DFT results

At the r²SCAN level, aluminum arsenide shows a cell volume V (8 atoms) of 182.9 Å³. According to GGA-PBEsol, Mo2Co (Fm-3m) has a cell volume V of 181.7 Å³, a number of formula units Z of 4 and a volume per atom of 15.14 Å³. According to HSE06, LaScO₂Te (I4mm) has a cell volume V (10 atoms) of 191.9 Å³ and a volume per atom of 19.19 Å³. According to PBE+U, ZnMnO₂ (Pna2₁) has a cell volume V of 210.1 Å³ and a number of formula units Z of 4. According to PET-OMAD-S (machine-learned potential), La₆In₈GaGe (I4/m) has a cell volume V of 878.8 Å³ and a number of atoms in the cell of 32. According to GGA-PBEsol, ZrCoP (Pnma) has a cell volume V of 162.2 Å³ and a number of formula units Z of 4. At the MACE-MPA-0+D3(BJ) (machine-learned potential) level, MgV2Cl6 (C2/m) (remark: not the ground state) shows a cell volume V of 383.0 Å³ and a number of atoms in the cell of 18. At the r²SCAN level, Ni2O(PO4) (I41/amd) shows a cell volume V of 329.3 Å³ and a number of formula units Z of 4. At the MACE-MPA-0 (machine-learned potential) level, Rb₄Cd₂PbSn (Amm2) shows a cell volume V of 699.8 Å³ and a number of formula units Z of 2. At the LDA level, ordered Mg₀.₅Zn₀.₅O (P4̄m2) shows a cell volume V (4 atoms) of 46.50 Å³. According to r²SCAN, La₂Ni₃CuP₄ (P4̄m2) has a cell volume V (10 atoms) of 156.9 Å³. At the rVV10 level, TiZr₃S₅Se₃ (P3m1) shows a cell volume V of 283.7 Å³ and a number of formula units Z of 1. According to GGA-PBE, Al₅GaAs₆ (P31m) has a cell volume V (Z = 1) of 282.3 Å³ and a volume per atom of 23.53 Å³. At the rev-vdW-DF2 level, NbSnS₂Se₂ (P3m1) shows a cell volume V of 134.4 Å³, a number of formula units Z of 1 and a volume per atom of 22.41 Å³. According to GGA-PBEsol, Yb₄SiSe₃ (Cmmm) has a cell volume V of 376.6 Å³, a number of formula units Z of 2 and a volume per atom of 23.54 Å³. According to LDA, SrNbAsS₆ (P312) has a cell volume V (9 atoms) of 205.3 Å³. According to r2SCAN+D4, Bi2Sb2S3Te3 (P2/m) has a cell volume V (10 atoms) of 301.3 Å³ and a volume per atom of 30.13 Å³. According to GGA-PBEsol, Fe₇Al₈ (P4/mmm) has a cell volume V of 183.2 Å³ and a number of formula units Z of 1. According to r²SCAN, Ti₆RhIr₅ (C2/m) has a cell volume V of 355.7 Å³ and a number of formula units Z of 2. At the r²SCAN level, NiCuAl₃ (P3m1) shows a cell volume V of 69.95 Å³, a number of atoms in the cell of 5 and a volume per atom of 13.99 Å³. According to GGA-PBE, NbMo (Pm3̄m) has a cell volume V of 33.53 Å³ and a number of formula units Z of 1. At the r²SCAN level, ordered AlP₀.₅As₀.₅ (P3m1) shows a cell volume V (12 atoms) of 260.2 Å³. At the AM05 level, ScPt₂Sn (I4/mmm) shows a cell volume V of 138.6 Å³ and a number of atoms in the cell of 8. According to r²SCAN, Li₂Si₃B₂O₁₀ (P3₁21) has a cell volume V of 528.9 Å³ and a number of formula units Z of 3.